Calculations on cubic HfAuAg4 (F-43m) with SG4 yield a cell volume V (24 atoms) of 420.0 Å³.
Calculations on Sc6AgGa3 (P21/m) with r2SCAN yield a cell volume (Z = 2) of 401.8 Å³.
Calculations on Ca2ScInO5 (Cmc21) with r2SCAN yield a conventional cell volume (36 atoms) of 484.9 Å³ and a volume per atom of 13.47 Å³.
Calculations on rhombohedral Ga5Al2SbAs6 (R3m) with GFN1-xTB (tight binding) yield a unit-cell volume (hexagonal axes) of 1008 Å³ and a number of formula units Z of 3.
Calculations on monoclinic LiInSnF6 (Pc) with r2SCAN yield a volume of the unit cell (18 atoms) of 275.6 Å³.
Calculations on trigonal GeSi5C6 (P3m1) with LDA yield a volume of the unit cell of 125.9 Å³ and a number of formula units Z of 1.
With r2SCAN, we obtain for GaAl2BAs4 (P3m1) a cell volume V (8 atoms) of 164.8 Å³.
Calculations on trigonal MnAmSbO6 (P-31c) with r²SCAN+U yield a volume of the conventional unit cell (18 atoms) of 229.3 Å³ and a volume per atom of 12.74 Å³.
Calculations on KLuS2 (R-3m) with r²SCAN+rVV10 yield a volume of the unit cell (hexagonal axes, Z = 3) of 291.4 Å³.
With PBEsol, we obtain for phenakite (beryllium orthosilicate) a cell volume V (hexagonal axes, 126 atoms) of 1114 Å³ and a volume per atom of 8.840 Å³.
Calculations on Sn2ReWS6Se2 (Cm) with r²SCAN+D3(BJ) yield a cell volume V (Z = 2) of 509.4 Å³ and a volume per atom of 21.23 Å³.
With PBEsol, we obtain for tetragonal HgCdC4N4S4 (I-4) a volume of the conventional unit cell of 598.8 Å³ and a number of formula units Z of 2.